## CsLiZnTe2 (space group #119)
PET-OMAD-S (machine-learned potential) results
cell volume (10 atoms): 299.6 Å³

## ottemannite Sn2S3 (space group Pnma)
HSE06+D3 results
volume of the unit cell: 445.8 Å³
number of formula units Z: 4
volume per atom: 22.29 Å³

## La12Co5Ge (space group #71)
r²SCAN results
unit-cell volume (36 atoms): 989.3 Å³

## Ni3Cu2Be4Bi (space group P4/nmm)
r²SCAN results
unit cell volume (Z = 2): 239.0 Å³
volume per atom: 11.95 Å³

## graphite (C) (space group #194)
optB86b-vdW results
unit cell volume (4 atoms): 34.97 Å³

## BeCdHgTe3 (space group P3m1)
HSE06 results
unit cell volume: 185.3 Å³
number of atoms in the cell: 6

## rock-salt BaS
PBEsol results
volume of the unit cell: 255.9 Å³
number of formula units Z: 4
volume per atom: 31.99 Å³

## KIrS2 (space group #160)
PBEsol results
unit-cell volume (hexagonal axes, 12 atoms): 236.5 Å³
volume per atom: 19.71 Å³

## Ga2AsSb (space group Pmc21)
r²SCAN results
conventional cell volume: 205.4 Å³
number of formula units Z: 2

## BaAgI2Br (space group #5)
PBEsol results
unit cell volume (20 atoms): 736.7 Å³

## ZnCdAl3GaO8 (space group #2)
r²SCAN results
cell volume V: 143.1 Å³
number of formula units Z: 1
volume per atom: 10.22 Å³

## ZrSi2N4 (space group #11)
PBEsol results
cell volume V (Z = 2): 173.1 Å³

## Y3RhPd2Ga3 (space group P-62m)
HSE06 results
unit cell volume: 175.2 Å³
number of atoms in the cell: 9
volume per atom: 19.46 Å³

## MnV2O7 (space group #15)
r2SCAN+U results
conventional cell volume: 399.6 Å³
number of atoms in the cell: 40

## Ti3Fe3Ir3InGa2 (space group #44)
MACE-MPA-0 (machine-learned potential) results
unit-cell volume: 340.5 Å³
number of atoms in the cell: 24

## Be2Ge2As3P (space group #6)
PET-OMat-S (machine-learned potential) results
cell volume: 158.0 Å³
number of atoms in the cell: 8

## InN (space group #187)
PBE results
conventional cell volume (Z = 1): 27.53 Å³

## CaNbB4 (space group #191)
PET-OMat-S (machine-learned potential) results
unit cell volume: 63.34 Å³
number of formula units Z: 1

## Ti3C2Si MAX phase
PET-MAD-S 1.6 (machine-learned potential) results
unit cell volume (12 atoms): 145.0 Å³
volume per atom: 12.08 Å³

## ScTcC2 (space group #160)
r²SCAN results
volume of the unit cell (hexagonal axes): 130.1 Å³
number of atoms in the cell: 12
volume per atom: 10.84 Å³

## Ba2SrWO6 (space group C2/m)
r2SCAN+rVV10 results
conventional cell volume (20 atoms): 313.2 Å³

## TaTe2 (space group #194)
PBE+D3(BJ) results
unit cell volume (6 atoms): 154.7 Å³

## Ga2TeS2 (space group I41md)
r²SCAN results
cell volume V (20 atoms): 521.2 Å³

## Mg2Si (space group Fm-3m)
r²SCAN results
cell volume: 254.5 Å³
number of atoms in the cell: 12